Calculated properties

Within r2SCAN + SOC, holes in Ca2MgAsP (Cmc2_1) is found to have a Seebeck coefficient at 300 K and a carrier concentration of 1e+18 cm⁻³ of 518 μV/K, a Seebeck coefficient at 300 K and a carrier concentration of 1e+19 cm⁻³ of 324 μV/K, a Seebeck coefficient at 300 K and a carrier concentration of 1e+20 cm⁻³ of 158 μV/K and a Seebeck coefficient at 300 K and a carrier concentration of 1e+21 cm⁻³ of 62 μV/K.
hexagonal BeO (11-20) on a hexagonal CaAgP (10-10) substrate was studied in r2SCAN+rVV10, where its work of separation W_sep equals 0.61 J m-2, its d_min (film–substrate) equals 2.29 Å and its interface dipole equals -0.10 eV.
Within DFT (LDA), Al4ZrTiO10 (Amm2) is found to have a calculated Eg of 3.11 eV.
Within PBEsol + SOC, L12 TiIr3 (Pm-3m) is found to have a plasma frequency ωp of 5.6 eV, a Fermi velocity vF (rms) of 0.50 ×10⁶ m/s, a total density of states at EF (spin up + spin down) of 0.69 per eV per atom, an electron–phonon mass-enhancement parameter λ of 0.38, an electron–phonon transport coupling constant λtr of 0.38 and a phonon energy at which the cumulative transport electron-phonon coupling reaches half its total of 19 meV.